First-principles data

When Bi3InSe6 (P21/m, #11) is calculated with r2SCAN+rVV10, the enthalpy of formation is -0.46 eV per atom. We ran r2SCANh on AlAsN4Zn2 (I-4, #82) and found that its enthalpy of formation is -0.53 eV per atom. When inverse Heusler CoFe2Si is calculated with r2SCAN meta-GGA, the enthalpy of formation is -0.32 eV per atom. We ran r2SCAN meta-GGA on KAuBr3 (C2/m) and found that its enthalpy of formation is -0.96 eV per atom. We ran r2SCAN meta-GGA on Li2Ni7 (P-31m, #162) and found that its enthalpy of formation is 0.04 eV per atom. When Cl6La3Sr4Te4 (R-3m, #166) is calculated with r2SCAN meta-GGA, the enthalpy of formation is -2.37 eV per atom. When F7InLu2 (Cmm2, #35) is calculated with HSE06 hybrid DFT, the enthalpy of formation is -3.73 eV per atom. We ran GGA-PBEsol on WAlB (tungsten aluminium boride) (Cmcm, #63) and found that its enthalpy of formation is -0.34 eV per atom. When Ba2PbWO6 (Fm-3m) is calculated with HSE06 hybrid DFT, the enthalpy of formation is -2.29 eV per atom. We ran optB86b-vdW on SnGe2As3 (C2/m) and found that its enthalpy of formation is -0.02 eV per atom. We ran r2SCAN+rVV10 on BiClO5Te2 (Cm, #8) and found that its enthalpy of formation is -1.18 eV per atom. When I7SeV3 (P3m1, #156) is calculated with r2SCAN+rVV10, the enthalpy of formation is -0.71 eV per atom.